Simulation summary

Task: estimate the DFT-r2SCAN result for La2CuIn (P4/mmm).
Answer: product of resistivity and electron mean free path along the least favourable axis 17.1 ×10⁻¹⁶ Ω m² and spin polarization of the current -16 %

Task: estimate the DFT-r2SCAN result for MgNi2RuC (P4/mmm).
Answer: DOS at E_F 0.12 per eV per atom

Task: estimate the diffusion Monte Carlo on cohesion (with LDA's fixed nodes) result for potassium hexabromoselenate(IV) (Fm-3m).
Answer: atomisation energy per atom calculated with diffusion QMC 2.33 eV per atom

Q: What does r2SCAN+rVV10 give for C13H10BrNO2 (P-1)?
A: The principal EFG component V_zz at the N site is -6.76 ×10²¹ V/m², the electric field gradient asymmetry η at the nitrogen nucleus is 0.17, the N quadrupolar coupling magnitude is 3.34 MHz, the highest pure quadrupole resonance frequency of nitrogen is 2.64 MHz, the principal EFG component V_zz at the Br site is 73.4 ×10²¹ V/m² and the electric field gradient asymmetry η at the bromine nucleus is 0.09.

Q: What does DFT-r2SCAN give for MoIr2 (Pnma) (remark: metallic, and in good metals electrons carry most of the heat)?
A: The bulk modulus divided by modulus of rigidity is 1.76, the v_l is 5.81 km/s, the shear wave velocity is 3.30 km/s, the Debye velocity is 3.67 km/s, the Debye temperature θ_D is 448 K and the κ_min is 1.2 W/(m K).

Q: What does r2SCAN with HSE06 band edges give for Zn on Sr's site in SrZnPF (P4/nmm) (in the growth that favours it most)?
A: The formation energy at the VBM for charge state 0 is 2.91 eV, the formation energy at the VBM for charge state -1 is 3.97 eV and the formation energy at the VBM for charge state -2 is 5.36 eV.

Q: What does r2SCAN+rVV10 give for Tl2InI5 (Cm)?
A: The ΔE_f is -0.6 eV per atom.

Task: estimate the DFT-r2SCAN result for Ca2CuAu4Al3 (P-4m2).
Answer: electron occupation of the 3d subshell per copper atom 9.8, occupied Cu 3d band centre relative to E_F -2.54 eV, electron occupation of the 5d subshell per gold atom 9.7, occupied Au 5d band centre relative to E_F -5.41 eV, electron occupation of the 3p subshell per aluminum atom 2.7 and occupied Al 3p band centre relative to E_F -3.16 eV

Q: What does DFT-r2SCAN give for Ca2RuGaN (P4/mmm)?
A: The first-neighbor distance r(Ru–N) is 1.90 Å, the first-neighbor distance r(Ca–N) is 2.48 Å and the first-neighbor distance r(Ca–Ga) is 3.12 Å.

Task: estimate the r2SCAN+rVV10 shifted to the HSE06 gap result for Ba3PbBr8 (I4/mmm).
Answer: direct optical absorption onset E_onset at 1 μm⁻¹ 4.80 eV, calculated energy difference ΔE (absorption onset minus band gap) 0.16 eV, direct optical absorption onset E_onset at 10 μm⁻¹ 4.96 eV, direct optical absorption coefficient α at λ = 589 nm 0.00 per μm and maximum theoretical PV efficiency for a 0.5-micrometer-thick absorber (direct absorption only) 0.0 %

Q: What does r2SCAN+rVV10 shifted to the HSE06 gap give for Ba2GeBr6 (P21/c)?
A: The long-wavelength refractive index is 2.04, the high-frequency dielectric constant ε_∞ is 4.15, the real part of the complex refractive index at 589 nm is 2.11, the long-wavelength birefringence is 0.041, the 589 nm birefringence is 0.045 and the Abbe's number is 19.

Task: estimate the DFT-r2SCAN result for Y2Ni3Ge4 (Cmce).
Answer: avg. Bader charge (Y) 1.61 e, avg. Bader charge (Ni) -0.36 e and avg. Bader charge (Ge) -0.53 e